DFT results

Task: estimate the Boltzmann transport with scattering in proportion to the density of states (r²SCAN's bands fitted to HSE06's, with spin-orbit coupling) result for 1T-SnSe2 [P-3m1] (temperature: 900, bands: hse06).
Answer: Seebeck coefficient without doping at 900 K, with scattering in proportion to the density of states -516 μV/K